DFT results

zinc-blende titanium mononitride was studied in PET-OMAD-S (machine-learned potential), where its cell volume V (Z = 4) equals 94.13 Å³ and its volume per atom equals 11.77 Å³.
Sr3ZnO4 [Pm-3m] was studied in DFT-PBEsol, where its cell volume V equals 123.5 Å³ and its number of formula units Z equals 1.
TiAg2BaF8 [P2/m] was studied in DFT-PBEsol, where its cell volume equals 188.4 Å³, its number of atoms in the cell equals 12 and its volume per atom equals 15.70 Å³.
Within OFR2, Al5Ni4Ti [P4/mmm] is found to have a unit-cell volume (10 atoms) of 125.0 Å³.
Within DFT (r2SCAN), Ac2BaO4 [P63/mmc] is found to have a unit cell volume (Z = 2) of 271.3 Å³.
Ni2CuO4 [C2/m] was studied in r2SCANh, where its volume of the conventional unit cell equals 135.4 Å³ and its number of atoms in the cell equals 14.
CuAu-ordered copper indium telluride was studied in PET-OMAD-S (machine-learned potential), where its volume of the conventional unit cell (Z = 1) equals 119.1 Å³ and its volume per atom equals 29.77 Å³.
ScAlWO6 [P-31c] was studied in r2SCAN+D3(BJ)-ATM, where its cell volume (18 atoms) equals 186.5 Å³.
Within DFT-PBEsol, ZrHfGe2O8 [I-4] is found to have a unit cell volume of 249.0 Å³ and a number of formula units Z of 2.
AlAgSTe [Cc] was studied in rev-vdW-DF2, where its unit cell volume (Z = 4) equals 416.6 Å³ and its volume per atom equals 26.04 Å³.
Within DFT (r2SCAN), SbP5 [P21/m] is found to have a unit cell volume of 258.3 Å³, a number of atoms in the cell of 12 and a volume per atom of 21.53 Å³.
Co2IrSi6 [Immm] was studied in PET-OMat-S (machine-learned potential), where its volume of the conventional unit cell (Z = 2) equals 248.8 Å³.
Within DFT (r2SCAN), Cd4S3Te [P3m1] is found to have a volume of the unit cell (8 atoms) of 221.6 Å³ and a volume per atom of 27.70 Å³.
FeBa2IF6 [P4/mmm] was studied in r2SCAN+U, where its cell volume equals 284.0 Å³, its number of atoms in the cell equals 10 and its volume per atom equals 28.40 Å³.
Within DFT-PBEsol, Mo6SnGe [Pm-3] is found to have a cell volume V (8 atoms) of 124.5 Å³ and a volume per atom of 15.56 Å³.
Within DFT-PBEsol, CuLaSi [P63/mmc] is found to have a unit cell volume (6 atoms) of 124.3 Å³.
ZrRhAu2 [P4/mmm] was studied in DFT (LDA), where its unit-cell volume (Z = 1) equals 66.13 Å³.
Al2GaRuSc3Ge2 [Amm2] was studied in DFT (LDA), where its unit cell volume (Z = 2) equals 298.9 Å³ and its volume per atom equals 16.60 Å³.
Within DFT (LDA), Sn2Hg6Se7Te [Pm] is found to have a unit cell volume of 375.6 Å³ and a number of atoms in the cell of 16.
Within hybrid DFT (HSE06), GaAlNi10As2 [I4/mmm] is found to have a volume of the unit cell of 331.0 Å³ and a number of formula units Z of 2.
ordered Hg0.5Zn0.5S [P3m1] was studied in Stillinger-Weber (force field), where its cell volume V (4 atoms) equals 89.26 Å³.
Within PET-OMAD-S (machine-learned potential), cuprostibite (dicopper antimonide) is found to have a cell volume (6 atoms) of 94.60 Å³.
Within DFT (r2SCAN), AlFe2Tm6 [Immm] is found to have a conventional cell volume (36 atoms) of 859.7 Å³ and a volume per atom of 23.88 Å³.
Within r2SCAN+U, Sc18Fe2CoCu15O39 [P-62m] is found to have a cell volume of 936.0 Å³ and a number of formula units Z of 1.